DFT results

rhombohedral MnScO3 (R3m, #160) | HSE | calculated minimum vertical gap between the valence and conduction bands: 2.84 eV